Crystal  Symmetry  Case  Theory  Remark  (1+/0) donor level above the valence band [eV]  (1+/0) donor level below the conduction band [eV]
monoclinic Ta₃SBr₇  Cm  F incorporated on the Br sublattice (F_Br), Wyckoff site 4b, x = 0.18, y = 0.25, z = 0.27  HSE06 hybrid DFT  -  0.14  1.45
BaMg2Bi2  P-3m1  Er on Ba's site  HSE06 hybrid DFT  4f levels left out  1.12  0.00